DFT results

W₆Mo₅Cr (P1̄, no. 2) | r2SCAN | energy above hull (E_hull): 57 meV/atom | E_coh: 6.57 eV atom⁻¹ | DOS at E_F: 0.49 per eV per atom | bare linear specific-heat coefficient γ_b: 13.9 mJ/(mol K²) | D_calc: 14.62 g/cm^3 | formation energy with SOC: 0.058 eV atom⁻¹
NiSnSe (Pca2₁, no. 29) | r2SCAN | energy above hull (E_hull): 15 meV/atom | E_coh: 3.83 eV atom⁻¹ | DOS at E_F: 0.12 per eV per atom | bare linear specific-heat coefficient γ_b: 0.87 mJ/(mol K²) | D_calc: 7.65 g/cm^3 | formation energy with SOC: -0.346 eV atom⁻¹
LaMnC₂ (Amm2, no. 38) | r2SCAN | energy above hull (E_hull): 4 meV/atom | E_coh: 5.89 eV atom⁻¹ | DOS at E_F: 0.23 per eV per atom | bare linear specific-heat coefficient γ_b: 2.16 mJ/(mol K²) | D_calc: 6.18 g/cm^3
DyPdTl (P6̄2m, no. 189) | r2SCAN (remark: 4f levels left out) | energy above hull (E_hull): 0.0 meV/atom | DOS at E_F: 0.76 per eV per atom | bare linear specific-heat coefficient γ_b: 5.34 mJ/(mol K²) | D_calc: 11.95 g/cm^3 | formation energy with SOC: -0.761 eV atom⁻¹
ordered In₀.₀₆₂₅Ga₀.₈₇₅Al₀.₀₆₂₅ (Amm2, no. 38) | r2SCAN | energy above hull (E_hull): 141 meV/atom | E_coh: 2.72 eV atom⁻¹ | DOS at E_F: 0.35 per eV per atom | bare linear specific-heat coefficient γ_b: 0.84 mJ/(mol K²) | D_calc: 6.35 g/cm^3
Ca₂MnPd₄As₃ (P4̄m2, no. 115) | r2SCAN | energy above hull (E_hull): 79 meV/atom | E_coh: 4.01 eV atom⁻¹ | DOS at E_F: 0.50 per eV per atom | bare linear specific-heat coefficient γ_b: 11.7 mJ/(mol K²) | D_calc: 6.93 g/cm^3
Tl5SbSe6 (C2/m) | r2SCAN+rVV10 | energy above hull (E_hull): 30 meV/atom | E_coh: 2.91 eV atom⁻¹ | DOS at E_F: 0.18 per eV per atom | bare linear specific-heat coefficient γ_b: 5.3 mJ/(mol K²) | D_calc: 8.13 g/cm^3 | formation energy with SOC: -0.306 eV atom⁻¹
La₂AsS (P4/mmm, no. 123) | r2SCAN+rVV10 | energy above hull (E_hull): 4 meV/atom | E_coh: 5.82 eV atom⁻¹ | DOS at E_F: 0.37 per eV per atom | bare linear specific-heat coefficient γ_b: 3.48 mJ/(mol K²) | D_calc: 5.84 g/cm^3
V₆AuGe (Pm3̄, no. 200) | r2SCAN | energy above hull (E_hull): 17 meV/atom | E_coh: 4.65 eV atom⁻¹ | DOS at E_F: 1.10 per eV per atom | bare linear specific-heat coefficient γ_b: 20.72 mJ/(mol K²) | D_calc: 8.43 g/cm^3 | formation energy with SOC: -0.256 eV atom⁻¹
UCu₅ (F4̄3m, no. 216) | r2SCAN | energy above hull (E_hull): 22 meV/atom | E_coh: 4.13 eV atom⁻¹ | DOS at E_F: 0.63 per eV per atom | bare linear specific-heat coefficient γ_b: 8.94 mJ/(mol K²) | D_calc: 10.68 g/cm^3 | formation energy with SOC: 0.009 eV atom⁻¹; vs experiment: Sommerfeld coefficient 85.8 mJ/(mol K²), density 10.61 g/cm³ (face-centered cubic)
Sc2CoIr (P4/mmm) | r2SCAN | energy above hull (E_hull): 17 meV/atom | E_coh: 5.72 eV atom⁻¹ | DOS at E_F: 0.25 per eV per atom | bare linear specific-heat coefficient γ_b: 2.32 mJ/(mol K²) | D_calc: 8.77 g/cm^3 | formation energy with SOC: -0.738 eV atom⁻¹
Ca₂PtIn₃ (P6₃/mmc, no. 194) | r2SCAN | energy above hull (E_hull): 79 meV/atom | E_coh: 3.53 eV atom⁻¹ | DOS at E_F: 0.31 per eV per atom | bare linear specific-heat coefficient γ_b: 4.32 mJ/(mol K²) | D_calc: 7.31 g/cm^3 | formation energy with SOC: -0.684 eV atom⁻¹
SrScAu₂ (Fm3̄m, no. 225) | r2SCAN | energy above hull (E_hull): 231 meV/atom | E_coh: 3.78 eV atom⁻¹ | DOS at E_F: 0.81 per eV per atom | bare linear specific-heat coefficient γ_b: 7.68 mJ/(mol K²) | D_calc: 9.46 g/cm^3 | formation energy with SOC: -0.624 eV atom⁻¹
YSc₂Mg₅ (I4/mmm, no. 139) | r2SCAN | energy above hull (E_hull): 6 meV/atom | E_coh: 2.65 eV atom⁻¹ | DOS at E_F: 0.54 per eV per atom | bare linear specific-heat coefficient γ_b: 10.16 mJ/(mol K²) | D_calc: 2.60 g/cm^3
Ti₃Mo₂Pt (P4/mmm, no. 123) | r2SCAN | energy above hull (E_hull): 81 meV/atom | E_coh: 5.60 eV atom⁻¹ | DOS at E_F: 0.94 per eV per atom | bare linear specific-heat coefficient γ_b: 13.26 mJ/(mol K²) | D_calc: 9.39 g/cm^3 | formation energy with SOC: -0.429 eV atom⁻¹
Ba₂MgZn₃Si₄ (P4̄m2, no. 115) | r2SCAN | energy above hull (E_hull): 53 meV/atom | E_coh: 3.20 eV atom⁻¹ | DOS at E_F: 0.23 per eV per atom | bare linear specific-heat coefficient γ_b: 5.4 mJ/(mol K²) | D_calc: 4.72 g/cm^3